r2SCAN gives Y6CuSe3S2 (space group C2/m) a unit cell volume of 552.7 Å³ and a number of formula units Z of 2. r2SCAN+rVV10 predicts that MgGeF6 (space group R-3) has a unit cell volume (hexagonal axes, Z = 3) of 273.6 Å³. r2SCAN predicts that BaCuGaP2 (space group C2/m) has a unit cell volume of 445.2 Å³ and a number of atoms in the cell of 20. PET-OMat-S (machine-learned potential) predicts that Hg6S5Se (space group P31m) has a unit cell volume (Z = 1) of 331.5 Å³. PBEsol gives TiNiGe2 (space group Pmn2_1) a cell volume of 114.5 Å³ and a number of formula units Z of 2. r2SCAN gives Zn2SiTe4 (space group I-4) a cell volume (14 atoms) of 416.1 Å³. PBEsol predicts that LuCo3 (space group R-3m) has a volume of the unit cell (hexagonal axes) of 483.1 Å³ and a number of formula units Z of 9. r2SCAN predicts that SOD-ZnO has a volume of the unit cell of 173.8 Å³ and a number of atoms in the cell of 12. PBEsol gives Cd5SSe2Te2 (space group R3m) a volume of the unit cell (hexagonal axes, 30 atoms) of 706.5 Å³. EAM (force field) gives Au3Ag (space group Cmmm) a conventional cell volume of 134.5 Å³ and a number of atoms in the cell of 8. r2SCAN+rVV10 predicts that La3MgAlSe7 (space group P6_3) has a unit cell volume (Z = 2) of 619.4 Å³. vdW-DF-C09 predicts that SnGe2Si5 (space group I-42m) has a cell volume V of 366.4 Å³ and a number of formula units Z of 2. PBEsol gives CsNdSe2 (space group R-3m) a unit-cell volume (hexagonal axes) of 398.5 Å³ and a number of atoms in the cell of 12. PBEsol predicts that CdHg4Zn3Se8 (space group R3m) has a volume of the conventional unit cell (hexagonal axes) of 1259 Å³ and a number of atoms in the cell of 48. r2SCAN gives Mo6ReTc (space group P4/mmm) a conventional cell volume of 122.9 Å³, a number of formula units Z of 1 and a volume per atom of 15.36 Å³. PET-OMAD-S (machine-learned potential) gives W2Al2S5O3 (space group P1) a unit cell volume of 185.7 Å³, a number of formula units Z of 1 and a volume per atom of 15.48 Å³.